How well do first-principles methods describe zinc-blende BePo?

Density: lab: 7.3 g/cm³ (sphalerite) | calculated: DFT-r2SCAN 7.16 g/cm³; r2SCAN+rVV10 7.24 g/cm³; DFT-HSE06 7.25 g/cm³
Lattice constant a: lab: 5.838 Å (zincblende, 298 K) | calculated: DFT-r2SCAN 5.87 Å; DFT-HSE06 5.838 Å